With r²SCAN, we obtain for Sn₄SSe₂Te (space group C2/m, No. 12) (at the lattice parameters of Pb₄SSe₂Te) a softest optical mode frequency at q = 0 (negative if unstable) of -108.2 cm^-1.

Calculations on a complex of a C atom occupying an As lattice site and a S atom occupying an As lattice site in GaAs with HSE06 yield a binding energy (> 0 is attractive) for Fermi level at the valence band maximum of 0.30 eV, a binding energy (> 0 is attractive) for Fermi level in the middle of the gap of 0.30 eV, a binding energy (> 0 is attractive) for Fermi level at the conduction band minimum of 0.30 eV and a binding energy (> 0 is attractive) for neutral defects of 1.65 eV.

Calculations on BaAuIn (space group P-6m2) with r²SCAN yield a softest optical mode frequency at q = 0 (negative if unstable) of 64.97 cm^-1.

With r2SCAN + SOC, we obtain for holes in PbSe (space group P63mc) (remark: The undoped crystal's own electrons and holes change the coefficient by 10 μV/K or more up to 10¹⁸ per cm³ at 300 K, up to 10¹⁹ at 600 K and up to 10²⁰ at 900 K, and the second set's often at heavier doping and lower temperature too. Those values, of which some even have their sign reversed, hang on the gap, and on giving electrons and holes the same relaxation time. r2SCAN usually makes a gap too narrow. HSE06 gives these bands a gap of 0.11 eV) a peak τ-scaled power factor σS²/τ at room temperature under the constraint abs(S) ≥ 100 μV K⁻¹ of 3.9 ×10¹⁰ W/(m K² s), a peak τ-scaled power factor σS²/τ at 600 K under the constraint abs(S) ≥ 100 μV K⁻¹ of 18 ×10¹⁰ W/(m K² s) and a peak τ-scaled power factor σS²/τ at 900 K under the constraint abs(S) ≥ 100 μV K⁻¹ of 36 ×10¹⁰ W/(m K² s).

Calculations on CaNi(CO₃)₂ (space group R3̄, No. 148) with HSE06, on the structure from r2SCAN+U yield a high-frequency dielectric constant ε_∞ of 2.90.

Calculations on C₁₆H₁₂FeN₈ (space group C2/c, No. 15) with r2SCAN+rVV10 yield an elastic stiffness constant C44 of 6.7 GPa, an elastic stiffness constant C55 of 11.3 GPa, an elastic stiffness constant C66 of 4.4 GPa, an elastic stiffness constant C15 of 7.6 GPa, an elastic stiffness constant C25 of 1.4 GPa and an elastic stiffness constant C35 of 10.3 GPa.

With HSE06 + SOC, we obtain for Sb₂Te₃ (space group P3̄m1, No. 164) a thermopower of the undoped material at 600 K assuming DOS-proportional scattering of 49 μV K⁻¹.

Calculations on Mg₂Al₂Se₅ (space group P3̄m1, No. 164) with r2SCAN+rVV10 yield a lattice thermal conductivity along the a axis at room temperature from the Boltzmann transport equation with r2SCAN of 8.36 W/m-K, a lattice contribution to the thermal conductivity along b at room temperature (Boltzmann transport, r2SCAN meta-GGA) of 8.36 W/m-K, a κ_L along c at room temperature (r2SCAN-BTE) of 1.07 W/m-K, a phonon MFP at 50% of cumulative κ_L at room temperature from the Boltzmann transport equation with r2SCAN of 28.7 nm, a r2SCAN-BTE orientationally averaged lattice thermal conductivity at room temperature in the isotopically pure limit of 6.17 W/m-K and a four-phonon contribution to the total scattering rate of heat-carrying phonons at room temperature (BTE, r2SCAN) of 7.6 %.

With r²SCAN, we obtain for Mo₂Pd₃ (space group I4/mmm, No. 139) a mean density of states in a window of roughly ±0.2 eV centred on E_F of 0.857 states/eV per atom.

Calculations on RuNiAl₂ (space group P4/mmm, No. 123) with HSE06 yield a softest optical mode frequency at q = 0 (negative if unstable) of 163.3 cm^-1.

Calculations on Ba₅In₄Bi₅ (space group P4nc, No. 104) with r2SCAN+rVV10 yield an E_p,mid/E_p,max of the three principal plasma energies of 0.97, a solar absorptance of a flat surface of 53 %, a daylight transmittance at a film thickness of 10 nm of 26 %, a Q_LSP (−ε′/ε″) at 1550 nm of 0.00, a R(1550 nm) of 43 % and a reflectance contrast between polarisations at 1550 nm of 3 points.

Calculations on HfIr₂Si₂ (space group P4/nmm, No. 129) with r²SCAN yield an average volume per atom of 15.6 Å³ per atom.

With r²SCAN, we obtain for Sr₂NiSbN (space group P4/mmm, No. 123) a 4d-projected local density of states at the Fermi level per eV per strontium atom of 0.10, a 3d-projected local density of states at the Fermi level per eV per nickel atom of 0.64, a 5s-projected local density of states at the Fermi level per eV per antimony atom of 0.012, a 5p-projected local density of states at the Fermi level per eV per antimony atom of 0.30 and a 2p-projected local density of states at the Fermi level per eV per nitrogen atom of 0.39.

With r2SCAN+rVV10, we obtain for CrTi₃Se₈ (space group R3̄m, No. 166) an E_exf per unit area of 19.1 meV/Å², an E_exf per atom of 68 meV per atom, an exfoliation energy from a more stable stacking of 21.7 meV/Å², a monolayer density of states at the Fermi level of 0.24 per eV per atom and a work function of the layer of 5.91 eV.

Calculations on CdIn2SiO6 (space group R3) with r²SCAN yield a total (electronic + ionic) dielectric constant of 13.6.

With r²SCAN, we obtain for Mg₃ZnSe₄ (space group I4̄2m, No. 121) a calculated density of 3.71 g cm⁻³, an energy relative to competing phases of 14 meV per atom and an E_coh of 3.39 eV/atom.

With r2SCANh, we obtain for Cd2Zn4S5Se (space group P3m1) a calculated band gap E_g of 1.68 eV.

Calculations on HfZrFe7 (space group Cm) (1 + 1 superlattice) with PET-OMat-S (machine-learned potential) yield an average volume per atom of 13.4 Å³ per atom.

Calculations on the (010) facet of NbPtSi (space group Pnma, No. 62) (slab thickness = 9.5 Å) with HSE06 (remark: doubtful: it includes the strain energy of another functional's geometry) yield a surface energy σ of 2.55 J m-2.

Calculations on Sm2OS2 (space group P21/c) with r²SCAN yield an rms atomic displacement of samarium per Cartesian direction at 298 K of 0.077 Å, an rms atomic displacement of oxygen per Cartesian direction at 298 K of 0.080 Å and an rms atomic displacement of sulfur per Cartesian direction at 298 K of 0.087 Å.

With r2SCAN+rVV10, we obtain for K₂AgI₃ (space group Pnma, No. 62) an average volume of potassium atoms by Bader partitioning of 22.6 Å³, an average volume of silver atoms by Bader partitioning of 24.6 Å³ and an average volume of iodine atoms by Bader partitioning of 51.4 Å³.

Calculations on the (110) facet of cubic Cs₂NaFeCl₆ (slab thickness = 10.9 Å) with HISS yield a highest spin moment of any atom of 4.260 μ_B.

With r²SCAN, we obtain for TiMnFeGe (space group F4̄3m, No. 216) a R(450 nm) of 49 %, a R(550 nm) of 54 %, a R(633 nm) of 56 % and a R(650 nm) of 56 %.

With r2SCAN+rVV10, we obtain for PrGdCl₃ (space group C2/m, No. 12) (remark: 4f levels left out) a distance to the convex hull of 0.0 meV per atom, a calculated density of 4.83 g cm⁻³ and a total magnetic moment without the Pr 4f contribution of 0.00 μB per formula unit.